Computed values

According to PET-OMat-S (machine-learned potential), Zn₇S₆Se (space group Imm2) has a volume of the conventional unit cell (28 atoms) of 578.5 Å³.

According to r²SCAN, Au₂Ta₁₂N₁₁ (space group R3̄m) has a volume of the conventional unit cell (hexagonal axes) of 867.8 Å³, a number of atoms in the cell of 75 and a volume per atom of 11.57 Å³.

According to r2SCAN+rVV10, C₁₃H₁₃BrN₂O₂ (space group P2₁) has a volume of the unit cell (62 atoms) of 602.0 Å³.

According to SevenNet-0 (machine-learned potential), Cs₂CuMnCl₆ (space group I4/mmm) has a unit cell volume (Z = 2) of 572.1 Å³.

At the r²SCAN level, W₃Ni (space group Pm3̄n) shows a unit cell volume (Z = 2) of 116.7 Å³ and a volume per atom of 14.59 Å³.

At the AM05 level, Cu₂Cd₂N (space group P4/mmm) (remark: doubtful: it relaxed to a cell whose proportions differ from the given one's by over 8%) shows a conventional cell volume (5 atoms) of 74.20 Å³.

According to PBE+U, CrTaO₄ (space group I4₁md) has a unit cell volume (24 atoms) of 271.9 Å³.

According to r²SCAN, Na₃Gd₂Ir₂O₈ (space group P2) has a conventional cell volume (15 atoms) of 200.4 Å³.

According to r²SCAN, CaCo₂B₂ (space group I4/mmm) has a cell volume V (10 atoms) of 123.7 Å³.

According to MACE-MPA-0+D3(BJ) (machine-learned potential), Ca₂AlGaAs₂O₂ (space group Cm) has a cell volume V of 588.6 Å³ and a number of formula units Z of 4.

At the GGA-PBEsol level, MgSeO₄ (space group Cmcm) shows a cell volume (24 atoms) of 292.4 Å³.

At the HSEsol level, CsRbAu2I6 (space group Cm) shows a volume of the unit cell (20 atoms) of 816.6 Å³ and a volume per atom of 40.83 Å³.

According to r2SCAN-L, HfMoPt4 (space group Pmmm) has a volume of the conventional unit cell (6 atoms) of 97.27 Å³.

According to MEAM (force field), NiCu₃ (space group I4/mmm) has a conventional cell volume (16 atoms) of 185.2 Å³ and a volume per atom of 11.57 Å³.

According to DFT-LDA, CsCdI₂Br (space group C2) has a cell volume of 713.3 Å³, a number of formula units Z of 4 and a volume per atom of 35.66 Å³.

According to r²SCAN, NaLaS₂ (space group R3̄m) has a unit-cell volume (hexagonal axes, 12 atoms) of 306.8 Å³ and a volume per atom of 25.57 Å³.

At the r²SCAN level, Li₃AsSSe₃ (space group Cm) (remark: doubtful: the cell isn't fully relaxed) shows a unit cell volume of 366.2 Å³, a number of atoms in the cell of 16 and a volume per atom of 22.89 Å³.

At the r²SCAN level, Ni2CuAl5 (space group Pm) shows a cell volume V of 105.7 Å³ and a number of atoms in the cell of 8.

At the GGA-PBE level, Hf₂Ta₃WC₆ (space group Cm) shows a conventional cell volume (24 atoms) of 275.2 Å³.

According to r2SCAN+D3(BJ), Ga₆Se₅S (space group P3m1) has a cell volume V (Z = 1) of 288.2 Å³.

At the r²SCAN level, BaMn₃Se₄ (space group Cmcm) shows a volume of the conventional unit cell (Z = 4) of 773.8 Å³.

According to r2SCAN+rVV10, BaYAgTeSe₂ (space group Cmcm) has a volume of the conventional unit cell of 700.1 Å³ and a number of atoms in the cell of 24.

At the r²SCAN level, HfNbO₄ (space group Cmmm) shows a unit cell volume (Z = 2) of 146.8 Å³.

According to DFT-LDA, AlBNP (space group P6̄m2) has a unit cell volume of 55.98 Å³, a number of formula units Z of 1 and a volume per atom of 14.00 Å³.

According to r²SCAN, YPdGe (space group Pnma) has a unit cell volume of 233.6 Å³ and a number of atoms in the cell of 12.

At the GGA-PBEsol level, CsVBr₃ (space group P6₃/mmc) (remark: not the ground state) shows a cell volume of 308.2 Å³ and a number of formula units Z of 2.

At the WC level, K₂TaNbO₆ (space group Fm3̄m) shows a unit cell volume of 507.9 Å³ and a number of formula units Z of 4.

At the r2SCAN+D4 level, CsBiO₃ (space group Pm3̄m) shows a unit cell volume of 81.09 Å³ and a number of formula units Z of 1.

At the DFT-LDA level, Cr3S4-type Co₃Se₄ shows a unit-cell volume (Z = 2) of 215.7 Å³.

According to MACE-MPA-0 (machine-learned potential), Zr₆VTe₂ (space group P6̄2m) has a unit cell volume (Z = 1) of 193.5 Å³ and a volume per atom of 21.50 Å³.

According to AM05, CsRbBi₂O₅ (space group P1) has a volume of the conventional unit cell of 213.7 Å³ and a number of atoms in the cell of 9.

According to r²SCAN, BaCdO₂ (space group Pnma) has a unit-cell volume of 270.7 Å³, a number of atoms in the cell of 16 and a volume per atom of 16.92 Å³.